First-principles data

r²SCAN+rVV10 run on monoclinic Mg1 Se1 Sn1 (Cm) finished: density = 4.25 g/cm³, energy above competing phases = 55 meV/atom, cohesive energy = 3.59 eV/atom, states at Fermi level = 0.01 per eV per atom
r²SCAN+rVV10 run on Cu(001) on MoSi2(110) (molybdenum disilicide structure) finished: work of separation = 3.24 J/m², work of adhesion (at most twice the metal's surface energy) = 3.24 J/m², contact angle = 53 degrees, spacing = 2.00 Å
r²SCAN run on tetragonal Hf1 O4 Sn1 (I4₁md) finished: rms displacement along one axis at 298 K (Hf) = 0.060 Å, rms displacement along one axis at 298 K (Sn) = 0.055 Å, rms displacement along one axis at 298 K (O) = 0.074 Å
r²SCAN run on marcasite-type cobalt ditelluride finished: states at Fermi level with spin-orbit coupling = 0.26 per eV per atom